DFT results

Within r2SCAN+U, V3Tl2RbF12 (space group R-3m) is found to have a number of 3d electrons per vanadium atom in filled states of 2.9, an occupied V 3d band center relative to the valence band maximum of -2.64 eV, a number of 2p electrons per fluorine atom in filled states of 5.6 and an occupied F 2p band center relative to the valence band maximum of -4.96 eV.
Within r2SCAN, In3Pt7 (space group C2/m) is found to have a number of 5d electrons per platinum atom in filled states of 9.0, a normalized first moment of the occupied Pt 5d projected density of states about EF of -3.12 eV, a number of 5s electrons per indium atom in filled states of 1.1, a normalized first moment of the occupied In 5s projected density of states about EF of -6.76 eV, a number of 5p electrons per indium atom in filled states of 2.1 and a normalized first moment of the occupied In 5p projected density of states about EF of -4.68 eV.
ZnSr2Ge (space group P21/m) was studied in r2SCAN, where its number of 3d electrons per zinc atom in filled states equals 10, its occupied Zn 3d band center relative to the valence band maximum equals -7.21 eV, its number of 4s electrons per germanium atom in filled states equals 1.8, its occupied Ge 4s band center relative to the valence band maximum equals -7.78 eV, its number of 4p electrons per germanium atom in filled states equals 4.3 and its occupied Ge 4p band center relative to the valence band maximum equals -1.41 eV.
MgNaRbO2 (space group C2/c) was studied in r2SCAN, where its number of 4p electrons per rubidium atom in filled states equals 6.0, its occupied Rb 4p band center relative to the valence band maximum equals -10.39 eV, its number of 2p electrons per oxygen atom in filled states equals 5.5 and its occupied O 2p band center relative to the valence band maximum equals -0.86 eV.